DFT results

A random alloy of TiSc3Co4Ge7 (space group I4/mmm) was studied in DFT-r2SCAN, where its ΔHf equals -0.53 eV atom⁻¹.

Within r2SCAN+rVV10, CsErSe2 (space group R-3m) is found to have a crystallographic density Dx of 6.10 g/cm^3 and a formation energy with respect to competing phases of -93 meV per atom.

Mn2V3Sb(PO4)6 (space group P1) was studied in r2SCAN+U, where its average volume of manganese atoms by Bader partitioning equals 11.8 Å³, its average volume of vanadium atoms by Bader partitioning equals 7.8 Å³, its average volume of antimony atoms by Bader partitioning equals 8.7 Å³, its average volume of phosphorus atoms by Bader partitioning equals 2.8 Å³ and its average volume of oxygen atoms by Bader partitioning equals 15.5 Å³.

Hf3Ga3Al (space group Cmcm) was studied in DFT-r2SCAN, where its average QTAIM charge of Hf equals 1.33 e, its average QTAIM charge of Ga equals -1.64 e and its average QTAIM charge of Al equals 0.92 e.

Cd7S5SeTe (space group R3m) (at 4.5 GPa) was studied in DFT-PBEsol, where its average DOS within approximately ±0.4 eV of the Fermi level equals 0.131 states/eV per atom.

Within rVV10, a two-dimensional crystal of chromium disulfide (space group R3m) (4 monolayers) (remark: doubtful) is found to have a conduction band minimum below the vacuum level of 5.30 eV.

Within r2SCAN with spin–orbit coupling, sulvanite (Cu3VS4) (remark: The undoped crystal's own electrons and holes change the coefficient by 10 μV/K or more up to 10¹⁸ per cm³ at 900 K, and the second set's often at heavier doping and lower temperature too. Those values hang on the gap, and on giving electrons and holes the same relaxation time. r2SCAN usually makes a gap too narrow. HSE06 gives these bands a gap of 2.01 eV) is found to have an undoped electrical conductivity over relaxation time at 600 K of 0.00017 ×10¹⁸ per Ω m s and an undoped electrical conductivity over relaxation time at 900 K of 0.014 ×10¹⁸ per Ω m s.

Within DFT-r2SCAN, amorphous Ti–Co–Zr–B (40 at.% Ti, 31 at.% Co, 16 at.% Zr and 13 at.% B) (remark: a learned potential made the glass) is found to have a dens. of 6.222 g/cm^3 and a formation energy per atom of -0.188 eV atom⁻¹.